With r2SCAN+rVV10, we obtain for Y3ZnTe (C2/m) an elastic constant (C11) of 105 GPa, an elastic constant (C12) of 53.1 GPa, an elastic constant (C13) of 31.3 GPa, an elastic constant (C22) of 103 GPa, an elastic constant (C23) of 26.7 GPa and an elastic constant (C33) of 117 GPa.
With r2SCAN, we obtain for Ru$_{2}$HfGa (P4/mmm) an absorption of a small sphere in water (400 to 700 nm) of 9.0 μm²/μm³ and an absorption of a small sphere in water (700 to 1350 nm) of 8.8 μm²/μm³.
Calculations on La$_{8}$PtAg$_{2}$ (C2/m) with r2SCAN yield an elastic constant (C46) of 2.0 GPa.
Calculations on Ca$_{3}$Ag$_{2}$Zn (P4/mmm) with r2SCAN yield a width of hyperbolic range of 0.00 eV and a mean interband ε2 from 800 to 2500 nm of 9.3.
Calculations on CuAu$_{2}$Ga$_{2}$ (Cmc2$_{1}$) with r2SCAN yield a nearest neighbours (Au–Ga) of 2.61 Å and a nearest neighbours (Cu–Ga) of 2.62 Å.
With r2SCAN, we obtain for La2Rh4Ge3Sb (P-4m2) a states at the Fermi level of 0.48 per eV per atom.
With r2SCAN, we obtain for La$_{2}$Au$_{4}$Ga$_{3}$Ge (P$\bar{4}$m2) a states at the Fermi level per eV per atom of its element (La 5d) of 0.82, a states at the Fermi level per eV per atom of its element (La 4f) of 0.12, a states at the Fermi level per eV per atom of its element (Au 5d) of 0.11, a states at the Fermi level per eV per atom of its element (Ga 4s) of 0.059, a states at the Fermi level per eV per atom of its element (Ga 4p) of 0.47 and a states at the Fermi level per eV per atom of its element (Ge 4s) of 0.058.
With r2SCAN+rVV10, we obtain for a Pb$_{3}$SI$_{3}$Br(100) slab (P2$_{1}$/m) (I termination above I and Pb) a surface energy of 0.2 J/m2.
Calculations on RuGa$_{2}$ (Fddd) with r2SCAN yield a nearest neighbours (Ru–Ga) of 2.56 Å.
Calculations on C$_{16}$H$_{20}$B$_{2}$N$_{2}$ (P$\bar{1}$) with the Bethe-Salpeter equation (on r2SCAN's bands) yield a binding energy of the lowest singlet exciton by the Bethe-Salpeter equation of 0.815 eV, a height of the first bright exciton above the lowest singlet of 0.000 meV, a separation of the lowest singlet from the first that isn't dark of 0.000 meV, a total oscillator strength of the first bright exciton of 2.66 per nm³, a best-polarised oscillator strength of the first bright exciton of 8.0 per nm³ and a height of the lowest singlet exciton above the lowest triplet of 1368.4 meV.
Calculations on Co$_{2}$Pt$_{2}$GeSi (P4mm) with r2SCAN yield a wavelength (dip in reflectance) of 660 nm and a reflectance (dip in reflectance) of 49 %.
Calculations on NaSc(BH4)4 (Cmcm) with r2SCAN yield a gap slope with pressure of -173 meV/GPa, a theoretical gap slope with log volume of 1.47 eV, a theoretical least direct gap slope with log volume of 1.48 eV and a hydrostatic bulk modulus of 8.5 GPa.
With PBEsol+DMFT at 600 K with a fixed double counting, paramagnetic, we obtain for MnAl$_{5}$ (P$\bar{6}$2m) a paramagnet's gap by DMFT of 0.0 eV, a mass enhancement by DMFT of 1.47, an electronic heat capacity coefficient γ by DMFT, per formula unit of 9.0 mJ/(mol K²), an instantaneous local moment by DMFT of 2.136 μB and a lasting local moment by DMFT of 0.57 μB.
Calculations on LaIrC$_{2}$ (Cc) with r2SCAN yield a states at Fermi level with spin-orbit coupling of 0.14 per eV per atom and a cohesive energy with spin-orbit coupling of 6.78 eV/atom.
Calculations on Y$_{3}$BeCrS$_{7}$ (P6$_{3}$) with r2SCAN shifted to the HSE06 gap yield a refractive index at long wavelengths of 2.61, an electronic permittivity of 6.81, a refractive index at 589 nm of 2.89, a birefringence at long wavelengths of 0.062, a birefringence at 589 nm of 0.153 and an onset of direct absorption at 1 per μm of 2.17 eV.
With r2SCAN, we obtain for NdRu2B2 (Fddd) a density of 8.26 g/cm³, an energy above competing phases of -61 meV/atom and a states at Fermi level of 0.39 per eV per atom.
With RPA, on RPBE's structures, we obtain for a ScRhSb(110) slab (F$\bar{4}$3m) (sites: 1) an adsorption energy of H in the RPA of -0.49 eV.
Calculations on C$_{8}$H$_{7}$NO$_{4}$ (P2$_{1}$/c) with r2SCAN+rVV10 yield a nearest neighbours (C–H) of 1.08 Å, a nearest neighbours (C–O) of 1.22 Å, a nearest neighbours (O–N) of 1.23 Å and a nearest neighbours (C–C) of 1.39 Å.
Calculations on negative charge carriers (e⁻) in TaN (I4$_{1}$md) with r2SCAN+SOC (remark: The undoped crystal's own electrons and holes change the coefficient by 10 μV/K or more up to 10¹⁸ per cm³ at 600 K and up to 10¹⁹ at 900 K, and the second set's often at heavier doping and lower temperature too. Those values, of which some even have their sign reversed, hang on the gap, and on giving electrons and holes the same relaxation time. r2SCAN usually makes a gap too narrow. HSE06 gives these bands a gap of 0.75 eV) yield a Seebeck coefficient at 300 K (doping 1e+18 per cm³) of -524 μV/K, a Seebeck coefficient at 300 K (doping 1e+19 per cm³) of -328 μV/K, a Seebeck coefficient at 300 K (doping 1e+20 per cm³) of -154 μV/K and a Seebeck coefficient at 300 K (doping 1e+21 per cm³) of -67 μV/K.
With r2SCAN, we obtain for TaGeSi (C2/c) a mean distance from the Ta site to its 10 nearest neighbours of 2.772 Å.
Calculations on NbFeB3 (Cmcm) with r2SCAN yield a bulk modulus of 254 GPa.
Calculations on NdOF (Pnma) with r2SCAN (remark: 4f levels left out) yield a gap slope with pressure of 10.5 meV/GPa, a theoretical gap slope with log volume of -1.32 eV, a theoretical least direct gap slope with log volume of -2.53 eV and a hydrostatic bulk modulus of 126 GPa.
Calculations on CaY2Se4 (P2/m) with r2SCAN+rVV10 shifted to the HSE06 gap yield a theoretical onset above band gap of 1.10 eV, an onset of direct absorption at 10 per μm of 3.28 eV, a direct absorption at 589 nm of 0.024 per μm and an efficiency of an ideal solar cell 0.5 μm thick by direct absorption of 3.7 %.
With HSE06, we obtain for Ca$_{5}$V$_{3}$O$_{13}$ (P6$_{3}$/m) a free path beyond which half of the heat is carried at 300 K by the Boltzmann equation in HSE06 of 15.1 nm and a share of the heat-carrying phonons' scattering that is by four-phonon collisions at 300 K by the Boltzmann equation in HSE06 of 16.0 %.